DFT results

When Sn₄ZnS₅ [I4/mmm, tetragonal] is calculated with r2SCAN+rVV10, the unit cell volume (20 atoms) is 479.5 Å³.
We ran PBEsol on HgAg₂I₄ [I4̄2m, tetragonal] and found that its unit cell volume (Z = 2) is 505.8 Å³.
We ran r2SCAN+rVV10 on RbCaBiCl₆ [P3̄1c, trigonal] and found that its unit cell volume is 596.2 Å³ and its number of formula units Z is 2.
When CsZnAs [P6̄m2, hexagonal] is calculated with HSE06, the unit cell volume is 93.27 Å³ and the number of formula units Z is 1.